Simulation summary

| compound | symmetry | theory | remark | maximum zone-center phonon frequency (no LO-TO splitting) [cm-1] |
|---|---|---|---|---|
| Ag₂Ga₂GeO₆ | C2/m, #12 | r2SCAN | without LO-TO splitting | 672 |